First-principles data

At the r2SCAN level, GaRhGe (F-43m, no. 216) shows an E_hull of 121 meV/atom, a crystal binding energy relative to isolated atoms of 4.43 eV/atom, a density of states at the Fermi level of 0.55 per eV per atom, a γ_band of 3.93 mJ/(mol K²) and a crystallographic density Dx of 8.07 g/cc.
According to r2SCAN, CrMo6W5 (Immm, no. 71) has an E_hull of 54 meV/atom, a crystal binding energy relative to isolated atoms of 6.38 eV/atom, a density of states at the Fermi level of 0.53 per eV per atom, a γ_band of 15.0 mJ/(mol K²), a crystallographic density Dx of 13.83 g/cc and a ΔEf with SOC of 0.054 eV/atom.